DFT results

Task: estimate the PET-OMAD-S+D3(BJ) (machine-learned potential) result for monoclinic YSc2In2N5 in Cm.
Answer: cell volume V 241.2 Å³ and number of formula units Z 2

Q: What does r²SCAN give for Gd2Ti2O5S2 in I4/mmm?
A: The cell volume V is 332.2 Å³ and the number of atoms in the cell is 22.

Q: What does PBE+U give for Co2S2O9 in Fdd2?
A: The cell volume V is 1310 Å³, the number of formula units Z is 8 and the volume per atom is 12.60 Å³.

Q: What does r2SCAN+rVV10 give for triclinic C14H14CoN2O4 in P-1?
A: The cell volume V is 659.4 Å³ and the number of atoms in the cell is 70.

Task: estimate the r²SCAN result for hexagonal Ta3B2C2 in P-6m2.
Answer: cell volume V 71.61 Å³ and number of atoms in the cell 7

Task: estimate the r²SCAN result for trigonal Ta3Nb2WC6 in P3m1.
Answer: cell volume V (Z = 1) 132.6 Å³

Q: What does optB86b-vdW give for trigonal In2AlN2As in P3m1?
A: The cell volume V (12 atoms) is 212.5 Å³.

Q: What does GGA-PBE give for NiAs-type manganese antimonide?
A: The cell volume V is 81.41 Å³ and the number of atoms in the cell is 4.